Computed values

Calculations on trigonal RbNaGeF6 (P312) with PBE0 yield a volume of the unit cell (9 atoms) of 159.5 Å³ and a volume per atom of 17.73 Å³.